RhAg4 (#87) by PET-OMat-S (machine-learned potential) -> unit-cell volume (10 atoms) 169.3 Å³
LiTm2Rh3 (#164) by r2SCAN -> unit cell volume 202.2 Å³, number of formula units Z 2
HgTeS2 (#12) by r2SCAN+D3(BJ) -> volume of the conventional unit cell 198.7 Å³, number of atoms in the cell 8, volume per atom 24.83 Å³
LuBi(BO3)2 (#2) by r2SCAN -> unit-cell volume 236.2 Å³, number of atoms in the cell 20